Compound & Symmetry & Theory & Result \\
\hline
tetragonal Ti₄MoIr₅ & P4/mmm & DFT-PBEsol & unit-cell volume 145.8 Å³; number of formula units Z 1 \\
Y6NiPdAg4 & C2/m & TM & cell volume 533.1 Å³; number of formula units Z 2; volume per atom 22.21 Å³ \\
monoclinic Ag₂₄Sb₇AsS₃₂ & Cm & r²SCANh & unit cell volume 3076 Å³; number of formula units Z 2; volume per atom 24.03 Å³ \\
rhombohedral VRu₅ZrN₇ & R3m & DFT (r2SCAN) & volume of the conventional unit cell (hexagonal axes) 431.1 Å³; number of formula units Z 3; volume per atom 10.26 Å³ \\
trigonal Ag₇Sn₂ & P-3m1 & DFT (r2SCAN) & cell volume (Z = 1) 169.1 Å³; volume per atom 18.79 Å³ \\
orthorhombic PbGe₂Te₃ & Immm & PET-OMat-S (machine-learned potential) & unit cell volume (12 atoms) 360.0 Å³ \\
monoclinic Hf₂O₃S & P2₁/c & DFT (r2SCAN) & conventional cell volume (Z = 4) 301.9 Å³ \\
MoBr3 & Pmmn & revPBE+D3 & cell volume 436.8 Å³; number of formula units Z 4 \\
SnAu & P63/mmc & DFT-PBE & conventional cell volume (4 atoms) 115.9 Å³ \\
Hf2RuCu & P4/mmm & DFT (LDA) & unit cell volume (4 atoms) 63.95 Å³ \\
tetragonal silicon disulfide & I-42d & DFT (LDA) & volume of the unit cell 249.0 Å³; number of formula units Z 4; volume per atom 20.75 Å³ \\
L12 TaIr3 & Pm-3m & DFT (r2SCAN) & unit cell volume (Z = 1) 59.24 Å³ \\